DFT results

Calculations on the 119Sn Mössbauer effect in I6NaSn2Tl in R3 with r2SCAN+rVV10 yield a mean IS (vs. CaSnO3 or SnO2) of 3.95 mm/s.
Calculations on the 119Sn Mössbauer effect in Ba2BiMg4Sn3 in P-4m2 with r2SCAN yield a mean IS (vs. CaSnO3 or SnO2) of 1.96 mm/s.
With r2SCAN, we obtain for the 119Sn Mössbauer effect in AgPtSn2Sr2 in Pmc21 a mean IS (vs. CaSnO3 or SnO2) of 1.93 mm/s.
Calculations on the 119Sn Mössbauer effect in La3Pd4Sn7 in C2/m with r2SCAN yield a mean IS (vs. CaSnO3 or SnO2) of 2.02 mm/s.
Calculations on the 119Sn Mössbauer effect in Sn3TaTi12 in Pmmm with r2SCAN yield a mean IS (vs. CaSnO3 or SnO2) of 1.52 mm/s.
Calculations on the 119Sn Mössbauer effect in Cl12K2Sn5 in C2/m with r2SCAN+rVV10 yield a mean IS (vs. CaSnO3 or SnO2) of 3.86 mm/s.
Calculations on the 119Sn Mössbauer effect in Ba6In2Sn in Immm with r2SCAN yield a mean IS (vs. CaSnO3 or SnO2) of 2.05 mm/s.
With r2SCAN+rVV10, we obtain for the 119Sn Mössbauer effect in As3LiSn2 in Cc a mean IS (vs. CaSnO3 or SnO2) of 1.80 mm/s.
Calculations on the 119Sn Mössbauer spectrum of Y3Ru2Sn3 in C2/m with r2SCAN yield a mean IS (vs. CaSnO3 or SnO2) of 1.89 mm/s.